[DFT (r2SCAN)] VCr₂Si (P4₂/mmc): E_hull = 35 meV/atom, cohesive energy Ec = 4.39 eV atom⁻¹, density of states at the Fermi level = 0.61 per eV per atom, bare Sommerfeld coefficient = 5.76 mJ/(mol K²), theoretical density = 6.48 g/cm3
[r2SCAN+rVV10] FeTaSe₂ (P2₁/c): E_hull = 165 meV/atom, cohesive energy Ec = 5.22 eV atom⁻¹, density of states at the Fermi level = 0.15 per eV per atom, bare Sommerfeld coefficient = 1.44 mJ/(mol K²), theoretical density = 8.16 g/cm3, spin-orbit-corrected formation energy per atom = -0.553 eV atom⁻¹
[DFT (r2SCAN)] Nb₄AlGeC₂ (P6̄m2): E_hull = 46 meV/atom, cohesive energy Ec = 6.64 eV atom⁻¹, density of states at the Fermi level = 0.30 per eV per atom, bare Sommerfeld coefficient = 5.76 mJ/(mol K²), theoretical density = 7.11 g/cm3
[DFT (r2SCAN)] HfIrGe (Pnma): E_hull = 0.0 meV/atom, cohesive energy Ec = 6.68 eV atom⁻¹, density of states at the Fermi level = 0.58 per eV per atom, bare Sommerfeld coefficient = 4.11 mJ/(mol K²), theoretical density = 14.93 g/cm3, spin-orbit-corrected formation energy per atom = -0.892 eV atom⁻¹
[DFT (r2SCAN)] MnCu₄Ga (Cmmm): E_hull = 40 meV/atom, cohesive energy Ec = 3.69 eV atom⁻¹, density of states at the Fermi level = 0.28 per eV per atom, bare Sommerfeld coefficient = 3.96 mJ/(mol K²), theoretical density = 8.45 g/cm3
[DFT (r2SCAN)] NiCoVS₄ (Imma): E_hull = 65 meV/atom, cohesive energy Ec = 4.42 eV atom⁻¹, density of states at the Fermi level = 0.64 per eV per atom, bare Sommerfeld coefficient = 10.64 mJ/(mol K²), theoretical density = 4.56 g/cm3
[DFT (r2SCAN)] KSrRu₂O₈ (C2/m): E_hull = 68 meV/atom, cohesive energy Ec = 4.62 eV atom⁻¹, density of states at the Fermi level = 0.37 per eV per atom, bare Sommerfeld coefficient = 10.6 mJ/(mol K²), theoretical density = 3.73 g/cm3
[DFT (r2SCAN)] MoMn₄Zn (F4̄3m): E_hull = 241 meV/atom, cohesive energy Ec = 3.14 eV atom⁻¹, density of states at the Fermi level = 0.77 per eV per atom, bare Sommerfeld coefficient = 10.86 mJ/(mol K²), theoretical density = 8.18 g/cm3